{"compound": "Sc2MnRh5B2", "space_group": "P4/mbm", "method": "r2SCAN", "E_above_hull [meV/atom]": 0.0, "cohesive energy (E_coh) [eV per atom]": 5.94, "DOS at E_F [per eV per atom]": 0.36, "bare Sommerfeld coefficient [mJ/(mol K²)]": 8.4, "mass per unit volume [g/cm^3]": 8.53}
{"compound": "La4In", "space_group": "I4/m", "method": "r2SCAN", "E_above_hull [meV/atom]": 25, "cohesive energy (E_coh) [eV per atom]": 3.91, "DOS at E_F [per eV per atom]": 1.14, "bare Sommerfeld coefficient [mJ/(mol K²)]": 13.50, "mass per unit volume [g/cm^3]": 6.70}
{"compound": "AgCo2SbTe4", "space_group": "I-42m", "method": "PBEsol+DMFT", "Sommerfeld parameter γ [mJ/(mol K²)]": 38.912}
{"compound": "glassy Ge44Si13Te13S30 (at.%)", "method": "r2SCAN+rVV10", "remark": "a learned potential made the glass", "vibrational entropy at 300 K [k_B per atom]": 4.01, "energy of zero-point motion [meV/atom]": 38.2}
{"compound": "ordered Mg0.5Zn0.5Ag3", "space_group": "P4/mmm", "method": "r2SCAN", "E_above_hull [meV/atom]": 12, "cohesive energy (E_coh) [eV per atom]": 2.62, "DOS at E_F [per eV per atom]": 0.28, "bare Sommerfeld coefficient [mJ/(mol K²)]": 2.64, "mass per unit volume [g/cm^3]": 9.02}
{"compound": "LaPt2As2", "space_group": "I4/mmm", "method": "r2SCAN", "E_above_hull [meV/atom]": 121, "cohesive energy (E_coh) [eV per atom]": 5.18, "DOS at E_F [per eV per atom]": 0.49, "bare Sommerfeld coefficient [mJ/(mol K²)]": 5.80, "mass per unit volume [g/cm^3]": 11.15, "DFT+SOC formation energy [eV per atom]": -0.965}
{"compound": "Y5Pt2", "space_group": "C2/c", "method": "r2SCAN", "E_above_hull [meV/atom]": 3, "cohesive energy (E_coh) [eV per atom]": 5.42, "DOS at E_F [per eV per atom]": 1.08, "bare Sommerfeld coefficient [mJ/(mol K²)]": 17.85, "mass per unit volume [g/cm^3]": 7.25, "DFT+SOC formation energy [eV per atom]": -0.853}
{"compound": "CoAu2AgIn", "space_group": "P3m1", "method": "PBEsol+DMFT", "Sommerfeld parameter γ [mJ/(mol K²)]": 38.980}
{"compound": "TaNbGe", "space_group": "Fmmm", "method": "PBEsol+DMFT", "Sommerfeld parameter γ [mJ/(mol K²)]": 4.857}
{"compound": "PdAg2F", "space_group": "P4/mmm", "method": "r2SCAN", "E_above_hull [meV/atom]": 41, "cohesive energy (E_coh) [eV per atom]": 3.27, "DOS at E_F [per eV per atom]": 0.22, "bare Sommerfeld coefficient [mJ/(mol K²)]": 2.08, "mass per unit volume [g/cm^3]": 9.71}
{"compound": "amorphous Fe67Zr20Co13", "method": "r2SCAN", "remark": "a learned potential made the glass", "vibrational entropy at 300 K [k_B per atom]": 3.80, "energy of zero-point motion [meV/atom]": 33.7}
{"compound": "TiMoSe4", "space_group": "Cmm2", "system": "in the unit cell of WMoSe4", "method": "PBEsol+DMFT", "Sommerfeld parameter γ [mJ/(mol K²)]": 9.834}
{"compound": "Mg11Ir4In9", "space_group": "Cmmm", "method": "r2SCAN", "E_above_hull [meV/atom]": 50, "cohesive energy (E_coh) [eV per atom]": 3.11, "DOS at E_F [per eV per atom]": 0.32, "bare Sommerfeld coefficient [mJ/(mol K²)]": 18.2, "mass per unit volume [g/cm^3]": 7.21, "DFT+SOC formation energy [eV per atom]": -0.234}
{"compound": "FePdNi2B2", "space_group": "Fmm2", "method": "PBEsol+DMFT", "Sommerfeld parameter γ [mJ/(mol K²)]": 22.368}
{"compound": "Ta2NbAsP2", "space_group": "Amm2", "system": "(010) surface, 5.0 Å film", "method": "PBEsol+DMFT", "Sommerfeld parameter γ [mJ/(mol K²)]": 8.100}
{"compound": "ScPtIn", "space_group": "P-62m", "method": "r2SCAN", "constant-volume heat capacity at 50 K [J/(mol K)]": 29.7, "constant-volume heat capacity at 100 K [J/(mol K)]": 55.2, "constant-volume heat capacity at 200 K [J/(mol K)]": 68.7, "constant-volume heat capacity at 298 K [J/(mol K)]": 72.0, "constant-volume heat capacity at 600 K [J/(mol K)]": 74.1, "constant-volume heat capacity at 1000 K [J/(mol K)]": 74.7}
{"compound": "HfPd6Cu", "space_group": "P4/mmm", "method": "r2SCAN", "E_above_hull [meV/atom]": 26, "cohesive energy (E_coh) [eV per atom]": 4.84, "DOS at E_F [per eV per atom]": 0.67, "bare Sommerfeld coefficient [mJ/(mol K²)]": 12.64, "mass per unit volume [g/cm^3]": 12.15, "DFT+SOC formation energy [eV per atom]": -0.484}
{"compound": "LaCu2GaSi", "space_group": "P4/nmm", "method": "r2SCAN", "E_above_hull [meV/atom]": 0.0, "cohesive energy (E_coh) [eV per atom]": 4.41, "DOS at E_F [per eV per atom]": 0.40, "bare Sommerfeld coefficient [mJ/(mol K²)]": 4.70, "mass per unit volume [g/cm^3]": 6.87}
{"compound": "Sr3LaCu2O8", "space_group": "Amm2", "method": "r2SCAN", "E_above_hull [meV/atom]": 11, "cohesive energy (E_coh) [eV per atom]": 5.11, "DOS at E_F [per eV per atom]": 0.17, "bare Sommerfeld coefficient [mJ/(mol K²)]": 5.6, "mass per unit volume [g/cm^3]": 5.99}
{"compound": "CoRh2Te2", "space_group": "Ibam", "method": "r2SCAN", "E_above_hull [meV/atom]": 149, "cohesive energy (E_coh) [eV per atom]": 4.20, "DOS at E_F [per eV per atom]": 0.60, "bare Sommerfeld coefficient [mJ/(mol K²)]": 7.10, "mass per unit volume [g/cm^3]": 9.96, "DFT+SOC formation energy [eV per atom]": -0.156}
{"compound": "YPd4Ge", "space_group": "Pmma", "method": "r2SCAN", "E_above_hull [meV/atom]": 100, "cohesive energy (E_coh) [eV per atom]": 4.76, "DOS at E_F [per eV per atom]": 0.29, "bare Sommerfeld coefficient [mJ/(mol K²)]": 4.08, "mass per unit volume [g/cm^3]": 9.42}
{"compound": "Ba2SrCaNi", "space_group": "P4/mmm", "method": "r2SCAN", "E_above_hull [meV/atom]": 101, "cohesive energy (E_coh) [eV per atom]": 2.48, "DOS at E_F [per eV per atom]": 0.64, "bare Sommerfeld coefficient [mJ/(mol K²)]": 7.60, "mass per unit volume [g/cm^3]": 3.43}
{"compound": "NiAg2In3", "space_group": "P3m1", "method": "PBEsol+DMFT", "Sommerfeld parameter γ [mJ/(mol K²)]": 7.842}
{"compound": "CsTbSiS4", "space_group": "P212121", "method": "r2SCAN+rVV10", "constant-volume heat capacity at 50 K [J/(mol K)]": 51.8, "constant-volume heat capacity at 100 K [J/(mol K)]": 95.9, "constant-volume heat capacity at 200 K [J/(mol K)]": 137.9, "constant-volume heat capacity at 298 K [J/(mol K)]": 154.0, "constant-volume heat capacity at 600 K [J/(mol K)]": 168.7, "constant-volume heat capacity at 1000 K [J/(mol K)]": 172.2}
{"compound": "Cs2HgF", "space_group": "C2/m", "method": "r2SCAN+rVV10", "E_above_hull [meV/atom]": 52, "cohesive energy (E_coh) [eV per atom]": 2.32, "DOS at E_F [per eV per atom]": 0.54, "bare Sommerfeld coefficient [mJ/(mol K²)]": 5.08, "mass per unit volume [g/cm^3]": 5.27, "DFT+SOC formation energy [eV per atom]": -1.539}
{"compound": "RbLaO2", "space_group": "R-3m", "method": "PET-OMAD-S (machine-learned potential)", "entropy at 298.15 K [J/(mol K)]": 128.68}
{"compound": "CuCoO3", "space_group": "R-3", "method": "r2SCAN+U", "constant-volume heat capacity at 50 K [J/(mol K)]": 4.5, "constant-volume heat capacity at 100 K [J/(mol K)]": 23.5, "constant-volume heat capacity at 200 K [J/(mol K)]": 63.5, "constant-volume heat capacity at 298 K [J/(mol K)]": 88.5, "constant-volume heat capacity at 600 K [J/(mol K)]": 113.5, "constant-volume heat capacity at 1000 K [J/(mol K)]": 120.5}
{"compound": "Gd3TiO", "space_group": "P-4m2", "method": "PBEsol+DMFT", "Sommerfeld parameter γ [mJ/(mol K²)]": 12.775}
{"compound": "La6AgAl5", "space_group": "Cmmm", "method": "r2SCAN", "E_above_hull [meV/atom]": 87, "cohesive energy (E_coh) [eV per atom]": 4.05, "DOS at E_F [per eV per atom]": 0.83, "bare Sommerfeld coefficient [mJ/(mol K²)]": 23.5, "mass per unit volume [g/cm^3]": 5.32}
{"compound": "SnSbTeSe2", "space_group": "P21/m", "method": "r2SCAN+rVV10", "E_above_hull [meV/atom]": 74, "cohesive energy (E_coh) [eV per atom]": 3.09, "DOS at E_F [per eV per atom]": 0.33, "bare Sommerfeld coefficient [mJ/(mol K²)]": 3.85, "mass per unit volume [g/cm^3]": 5.68, "DFT+SOC formation energy [eV per atom]": -0.243}
{"compound": "Ag4Zn", "space_group": "R-3m", "method": "r2SCAN", "E_above_hull [meV/atom]": 19, "cohesive energy (E_coh) [eV per atom]": 2.59, "DOS at E_F [per eV per atom]": 0.24, "bare Sommerfeld coefficient [mJ/(mol K²)]": 2.85, "mass per unit volume [g/cm^3]": 9.89}
{"compound": "MoRu2Co", "space_group": "P-6m2", "method": "PBEsol+DMFT", "Sommerfeld parameter γ [mJ/(mol K²)]": 25.656}